First-principles data

1. TaMnCoAl (F-43m): SevenNet-0 (machine-learned potential) cell volume V 213.5 Å³, number of formula units Z 4, volume per atom 13.35 Å³
2. hexagonal NbCrMnGaC2 (No. 187): DFT-PBEsol unit cell volume (Z = 2) 133.6 Å³
3. rhombohedral CsSbTe2 (No. 160): PBE0 unit-cell volume (hexagonal axes) 470.2 Å³, number of formula units Z 3
4. C16H10ZnN4O2 (P-1): HSE06+D3 cell volume 330.3 Å³, number of formula units Z 1
5. half-Heusler TiPtGe (No. 216): DFT (LDA) unit cell volume (12 atoms) 202.4 Å³
6. tetragonal SrCaCd (No. 129): PET-MAD-S 1.6 (machine-learned potential) unit-cell volume (Z = 2) 222.0 Å³
7. CSe2 (P42/mnm): SevenNet-0+D3(BJ) (machine-learned potential) unit cell volume 187.3 Å³, number of atoms in the cell 6
8. rhombohedral Sn7Ge6Si (No. 160): DFT-PBEsol unit cell volume (hexagonal axes) 1192 Å³, number of formula units Z 3
9. Sr2P (R-3m): DFT-r2SCAN unit cell volume (hexagonal axes, 9 atoms) 386.3 Å³
10. cubic CuCo2S4 (No. 227): DFT (LDA) unit-cell volume (56 atoms) 793.5 Å³
11. cubic WN2 (No. 227): DFT-r2SCAN unit cell volume (Z = 8) 618.5 Å³, volume per atom 25.77 Å³
12. tetragonal Hf2ZrTiO8 (No. 111): DFT-PBEsol volume of the conventional unit cell (12 atoms) 127.1 Å³
13. Ti2ZrCo3 (P4/mmm): DFT-r2SCAN volume of the unit cell (Z = 1) 82.58 Å³
14. orthorhombic BaAg2ZnSi (No. 44): PET-MAD-S 1.6 (machine-learned potential) cell volume (10 atoms) 228.4 Å³
15. CdZnS2 (P3m1): PET-OMat-S+D3(BJ) (machine-learned potential) unit-cell volume (8 atoms) 177.9 Å³, volume per atom 22.24 Å³
16. Sc4AgZn (P4/mmm): MACE-MPA-0 (machine-learned potential) unit-cell volume (6 atoms) 129.7 Å³